Simulation summary

tetragonal Ni9Fe2Si in P4/mmm | r2SCAN meta-GGA | transverse speed of sound in a polycrystal 3.579 km/s | elastic Debye temperature 539.0 K
Zr2Ta4Mo2SiGe3 in C2 | PET-OMAD-S (machine-learned potential) | transverse speed of sound in a polycrystal 2.853 km/s | elastic Debye temperature 370.9 K
Eu2ZnCu3Ga4 in Cm | PET-OMat-S (machine-learned potential) | transverse speed of sound in a polycrystal 1.875 km/s | elastic Debye temperature 235.5 K
BaSr7Sn16 in Pm | r2SCAN meta-GGA | transverse speed of sound in a polycrystal 1.654 km/s | elastic Debye temperature 168.8 K
trigonal AlGa5PAs5 in P3m1 | DFT (PBEsol) | transverse speed of sound in a polycrystal 2.976 km/s | elastic Debye temperature 349.9 K
FeAl2B2 in P4/mbm | r2SCAN meta-GGA | transverse speed of sound in a polycrystal 5.478 km/s | elastic Debye temperature 852.4 K
CsRbLi2Cd2Te4 in C222 | r2SCAN meta-GGA | transverse speed of sound in a polycrystal 1.535 km/s | elastic Debye temperature 157.3 K
orthorhombic ZnCdMg2S4 in Amm2 | DFT (PBEsol) | transverse speed of sound in a polycrystal 2.486 km/s | elastic Debye temperature 296.1 K